First-principles data

Sn9Si16O30S20 (No. 2) / r2SCAN+rVV10 / cell volume 1366 Å³ / number of atoms in the cell 75 / volume per atom 18.22 Å³
tetragonal iron(II) telluride (No. 129) / rVV10 (remark: doubtful: the cells may be in different spin or electronic states, so their differences needn't come from the stated change) / cell volume 89.33 Å³ / number of atoms in the cell 4 / volume per atom 22.33 Å³
tetraindium tritelluride (In4Te3) (No. 58) / r2SCAN+D3 / cell volume (28 atoms) 901.0 Å³ / volume per atom 32.18 Å³
Ti4NbN5 (No. 71) / PET-OMAD-S (machine-learned potential) / cell volume 190.8 Å³ / number of formula units Z 2
RuMo (No. 164) / r2SCAN meta-GGA / cell volume (Z = 2) 58.60 Å³ / volume per atom 14.65 Å³
SrY2Te4 (P2/m) / r2SCAN+rVV10 / cell volume (Z = 1) 255.4 Å³
CoMn (No. 59) / DFT (PBEsol) / cell volume (Z = 2) 40.31 Å³
C8H26Al2N4 (No. 2) / SevenNet-0+D3(BJ) (machine-learned potential) / cell volume (40 atoms) 335.8 Å³ / volume per atom 8.396 Å³